Task: estimate the DFT-PBEsol result for RbNaCdTe2 (I-4m2).
Answer: cell volume V (10 atoms) 336.2 Å³

Task: estimate the DFT-r2SCAN result for orthorhombic LiMgIn (Cmcm).
Answer: unit cell volume (Z = 4) 248.6 Å³ and volume per atom 20.72 Å³

Q: What does SevenNet-0 (machine-learned potential) give for tetragonal MnGa (I-4m2) (remark: not the ground state)?
A: The unit cell volume (Z = 8) is 234.2 Å³ and the volume per atom is 14.64 Å³.

Q: What does r²SCAN+rVV10 give for In2Se5 (Cc)?
A: The unit cell volume is 775.9 Å³ and the number of formula units Z is 4.

Task: estimate the DFT-r2SCAN result for Rh2ZnIn (P4/mmm).
Answer: unit cell volume 59.35 Å³ and number of atoms in the cell 4

Q: What does PET-OMat-S (machine-learned potential) give for tetragonal Ti2ZnSn (I-4m2)?
A: The cell volume V is 142.0 Å³ and the number of atoms in the cell is 8.

Q: What does r²SCAN+D3(BJ) give for orthorhombic C6H2F2N2O (P2_12_12_1) (remark: doubtful)?
A: The unit cell volume is 589.4 Å³, the number of atoms in the cell is 52 and the volume per atom is 11.33 Å³.

Q: What does optB86b-vdW give for PbSnAs2 (R3m)?
A: The volume of the unit cell (hexagonal axes, Z = 3) is 406.9 Å³.

Task: estimate the DFT-r2SCAN result for Pt2MgGa (P4/mmm).
Answer: volume of the conventional unit cell (4 atoms) 60.53 Å³

Q: What does DFT-PBE give for monoclinic Pb2TeO5 (C2/c)?
A: The volume of the unit cell (32 atoms) is 496.6 Å³.

Task: estimate the r²SCAN+rVV10 result for bismuth-II.
Answer: unit-cell volume (4 atoms) 132.6 Å³

Task: estimate the LC-ωPBE result for tetragonal YScGa2N4 (P4mm).
Answer: unit cell volume 90.03 Å³ and number of formula units Z 1

Q: What does EAM (force field) give for tetragonal Au5Cu3 (P4/mmm)?
A: The conventional cell volume (8 atoms) is 120.6 Å³.

Q: What does r²SCAN+SOC give for tetragonal ordered Ta0.5Nb0.5Ru3 (P4/mmm)?
A: The cell volume (8 atoms) is 116.1 Å³ and the volume per atom is 14.51 Å³.

Q: What does MACE-MPA-0 (machine-learned potential) give for hexagonal Cu2TeSe (P-6m2) (remark: doubtful: it relaxed to a cell whose proportions differ from the given one's by over 8%)?
A: The unit cell volume is 76.68 Å³ and the number of formula units Z is 1.

Q: What does DFT-r2SCAN give for orthorhombic W3Ta (Pmm2)?
A: The unit-cell volume (8 atoms) is 133.1 Å³.